{"compound": "YbPo", "space_group": "Fm-3m", "system": "holes", "method": "HSE06 + SOC", "thermoelectric power at 600 K and a carrier density of 1e+18 cm⁻³ [μV/K]": 324, "thermoelectric power at 600 K and a carrier density of 1e+19 cm⁻³ [μV/K]": 280}
{"compound": "Ca3In2As4", "space_group": "Pnnm", "system": "holes", "method": "r2SCAN + SOC", "remark": "The undoped crystal's own electrons and holes change the coefficient by 10 μV/K or more up to 10¹⁸ per cm³ at 900 K, and the second set's often at heavier doping and lower temperature too. Those values hang on the gap, and on giving electrons and holes the same relaxation time. r2SCAN usually makes a gap too narrow. HSE06 gives these bands a gap of 0.82 eV", "thermoelectric power at 600 K and a carrier density of 1e+18 cm⁻³ [μV/K]": 459, "thermoelectric power at 600 K and a carrier density of 1e+19 cm⁻³ [μV/K]": 271, "thermoelectric power at 600 K and a carrier density of 1e+20 cm⁻³ [μV/K]": 126, "thermoelectric power at 600 K and a carrier density of 1e+21 cm⁻³ [μV/K]": 60}
{"compound": "perovskite SrTaO2N", "space_group": "I4/mcm", "system": "holes", "method": "r2SCAN + SOC", "remark": "The undoped crystal's own electrons and holes change the coefficient by 10 μV/K or more up to 10¹⁸ per cm³ at 900 K, and the second set's often at heavier doping and lower temperature too. Those values hang on the gap, and on giving electrons and holes the same relaxation time. r2SCAN usually makes a gap too narrow. HSE06 gives these bands a gap of 1.94 eV", "thermoelectric power at 600 K and a carrier density of 1e+18 cm⁻³ [μV/K]": 602, "thermoelectric power at 600 K and a carrier density of 1e+19 cm⁻³ [μV/K]": 406, "thermoelectric power at 600 K and a carrier density of 1e+20 cm⁻³ [μV/K]": 224, "thermoelectric power at 600 K and a carrier density of 1e+21 cm⁻³ [μV/K]": 91}
{"compound": "PbCdOCl2", "space_group": "P21/c", "system": "electrons", "method": "HSE06 + SOC", "thermoelectric power at 600 K and a carrier density of 1e+18 cm⁻³ [μV/K]": -653, "thermoelectric power at 600 K and a carrier density of 1e+19 cm⁻³ [μV/K]": -455, "thermoelectric power at 600 K and a carrier density of 1e+20 cm⁻³ [μV/K]": -266, "thermoelectric power at 600 K and a carrier density of 1e+21 cm⁻³ [μV/K]": -107}
{"compound": "orthorhombic CaB2S4", "space_group": "Cccm", "system": "p-type carriers", "method": "HSE06 + SOC", "thermoelectric power at 600 K and a carrier density of 1e+18 cm⁻³ [μV/K]": 643, "thermoelectric power at 600 K and a carrier density of 1e+19 cm⁻³ [μV/K]": 445, "thermoelectric power at 600 K and a carrier density of 1e+20 cm⁻³ [μV/K]": 252, "thermoelectric power at 600 K and a carrier density of 1e+21 cm⁻³ [μV/K]": 93}
{"compound": "cubic HfAuIn", "space_group": "F-43m", "system": "p-type carriers", "method": "HSE06 + SOC", "thermoelectric power at 600 K and a carrier density of 1e+18 cm⁻³ [μV/K]": 29, "thermoelectric power at 600 K and a carrier density of 1e+19 cm⁻³ [μV/K]": 432, "thermoelectric power at 600 K and a carrier density of 1e+20 cm⁻³ [μV/K]": 261, "thermoelectric power at 600 K and a carrier density of 1e+21 cm⁻³ [μV/K]": 94}
{"compound": "La3CuGeS7", "space_group": "P63", "system": "electrons", "method": "HSE06 + SOC", "thermoelectric power at 600 K and a carrier density of 1e+18 cm⁻³ [μV/K]": -607, "thermoelectric power at 600 K and a carrier density of 1e+19 cm⁻³ [μV/K]": -409, "thermoelectric power at 600 K and a carrier density of 1e+20 cm⁻³ [μV/K]": -216, "thermoelectric power at 600 K and a carrier density of 1e+21 cm⁻³ [μV/K]": -64}
{"compound": "hexagonal HoCuPb", "space_group": "P6_3mc", "system": "p-type carriers", "method": "r2SCAN + SOC", "remark": "The undoped crystal's own electrons and holes change the coefficient by 10 μV/K or more up to 10²⁰ per cm³ at 300 K, up to 10²⁰ at 600 K and up to 10²¹ at 900 K, and the second set's often at heavier doping and lower temperature too. Those values, of which some even have their sign reversed, hang on the overlap, and on giving electrons and holes the same relaxation time. r2SCAN can close a real gap. In the DFT code and without spin-orbit coupling, HSE06 gives these bands no gap", "thermoelectric power at 600 K and a carrier density of 1e+18 cm⁻³ [μV/K]": -27, "thermoelectric power at 600 K and a carrier density of 1e+19 cm⁻³ [μV/K]": -27, "thermoelectric power at 600 K and a carrier density of 1e+20 cm⁻³ [μV/K]": -26, "thermoelectric power at 600 K and a carrier density of 1e+21 cm⁻³ [μV/K]": 9}
{"compound": "ZnInGaTeS3", "space_group": "P1", "system": "electrons", "method": "r2SCAN + SOC", "thermoelectric power at 600 K and a carrier density of 1e+18 cm⁻³ [μV/K]": -399, "thermoelectric power at 600 K and a carrier density of 1e+19 cm⁻³ [μV/K]": -212, "thermoelectric power at 600 K and a carrier density of 1e+20 cm⁻³ [μV/K]": -92}
{"compound": "cubic K2Pt", "space_group": "Fm-3m", "system": "conduction electrons", "method": "r2SCAN + SOC", "remark": "The undoped crystal's own electrons and holes change the coefficient by 10 μV/K or more up to 10¹⁸ per cm³ at 900 K, and the second set's often at heavier doping and lower temperature too. Those values hang on the gap, and on giving electrons and holes the same relaxation time. HSE06 gives these bands a gap of 1.79 eV", "thermoelectric power at 600 K and a carrier density of 1e+18 cm⁻³ [μV/K]": -619, "thermoelectric power at 600 K and a carrier density of 1e+19 cm⁻³ [μV/K]": -421, "thermoelectric power at 600 K and a carrier density of 1e+20 cm⁻³ [μV/K]": -230, "thermoelectric power at 600 K and a carrier density of 1e+21 cm⁻³ [μV/K]": -86}
{"compound": "rhombohedral AgAu3S2", "space_group": "R-3m", "system": "conduction electrons", "method": "r2SCAN + SOC", "thermoelectric power at 600 K and a carrier density of 1e+18 cm⁻³ [μV/K]": -536, "thermoelectric power at 600 K and a carrier density of 1e+19 cm⁻³ [μV/K]": -344, "thermoelectric power at 600 K and a carrier density of 1e+20 cm⁻³ [μV/K]": -186, "thermoelectric power at 600 K and a carrier density of 1e+21 cm⁻³ [μV/K]": -101}
{"compound": "monoclinic Cu2MgSiTe3S", "space_group": "Cm", "system": "p-type carriers", "method": "r2SCAN + SOC", "remark": "The undoped crystal's own electrons and holes change the coefficient by 10 μV/K or more up to 10¹⁸ per cm³ at 900 K, and the second set's often at heavier doping and lower temperature too. Those values hang on the gap, and on giving electrons and holes the same relaxation time. r2SCAN usually makes a gap too narrow. HSE06 gives these bands a gap of 1.62 eV", "thermoelectric power at 600 K and a carrier density of 1e+18 cm⁻³ [μV/K]": 599, "thermoelectric power at 600 K and a carrier density of 1e+19 cm⁻³ [μV/K]": 404, "thermoelectric power at 600 K and a carrier density of 1e+20 cm⁻³ [μV/K]": 232, "thermoelectric power at 600 K and a carrier density of 1e+21 cm⁻³ [μV/K]": 116}
{"compound": "CaSn5Se6", "space_group": "C2/m", "system": "electrons", "method": "HSE06 + SOC", "thermoelectric power at 600 K and a carrier density of 1e+18 cm⁻³ [μV/K]": -354, "thermoelectric power at 600 K and a carrier density of 1e+19 cm⁻³ [μV/K]": -301, "thermoelectric power at 600 K and a carrier density of 1e+20 cm⁻³ [μV/K]": -147, "thermoelectric power at 600 K and a carrier density of 1e+21 cm⁻³ [μV/K]": -47}